{"formula": "TiAuZn2 intermetallic", "sg": "No. 225", "xc": "SCAN+rVV10", "volume of the conventional unit cell [Å³]": 233.9, "number of formula units Z": 4, "volume per atom [Å³]": 14.62}
{"formula": "magnesium vanadium oxide Mg4VO5", "sg": "No. 139", "xc": "r2SCAN", "volume of the conventional unit cell (20 atoms) [Å³]": 189.0}
{"formula": "zirconium lead phosphide Zr2PbP", "sg": "No. 194", "xc": "PBEsol", "volume of the conventional unit cell (8 atoms) [Å³]": 169.8}
{"formula": "barium beryllium zirconium sulfide Ba2BeZrS5", "sg": "No. 36", "xc": "r2SCAN+rVV10", "volume of the conventional unit cell (Z = 4) [Å³]": 868.7, "volume per atom [Å³]": 24.13}
{"formula": "Ba2SnTiO6", "sg": "P4/mmm", "xc": "BLYP", "volume of the conventional unit cell (10 atoms) [Å³]": 143.9, "volume per atom [Å³]": 14.39}
{"formula": "hafnium trisulfide", "sg": "No. 11", "xc": "rVV10", "volume of the conventional unit cell [Å³]": 168.1, "number of formula units Z": 2}
{"formula": "SrSiP2", "sg": "No. 122", "xc": "r2SCAN+rVV10", "volume of the conventional unit cell (16 atoms) [Å³]": 363.0, "volume per atom [Å³]": 22.69}
{"formula": "Li7BiO6", "sg": "R3", "xc": "r2SCAN", "volume of the conventional unit cell (hexagonal axes) [Å³]": 410.3, "number of formula units Z": 3}
{"formula": "InBAl2As4", "sg": "No. 6", "xc": "LDA", "volume of the conventional unit cell (Z = 1) [Å³]": 167.2}
{"formula": "kesterite Ag2ZnSnTe4", "xc": "HSE06", "volume of the conventional unit cell [Å³]": 518.3, "number of formula units Z": 2}
{"formula": "AsTe2", "sg": "No. 164", "xc": "r2SCAN+D4", "volume of the conventional unit cell (3 atoms) [Å³]": 82.77, "volume per atom [Å³]": 27.59}
{"formula": "V3O3Cl2F", "sg": "I4/m", "xc": "r2SCAN+U", "volume of the conventional unit cell [Å³]": 1215, "number of atoms in the cell": 72}
{"formula": "cesium copper fluoride CsCuF3", "sg": "No. 15", "xc": "HSE06", "volume of the conventional unit cell [Å³]": 387.4, "number of formula units Z": 4, "volume per atom [Å³]": 19.37}
{"formula": "Ni2Pt intermetallic", "sg": "No. 141", "xc": "r2SCAN", "volume of the conventional unit cell (24 atoms) [Å³]": 295.7}
{"formula": "Hf3ZrCN3", "sg": "No. 107", "xc": "PBEsol", "volume of the conventional unit cell [Å³]": 187.6, "number of formula units Z": 2}
{"formula": "Os4Ge3Si", "sg": "R3", "xc": "r2SCAN", "volume of the conventional unit cell (hexagonal axes, 24 atoms) [Å³]": 346.3}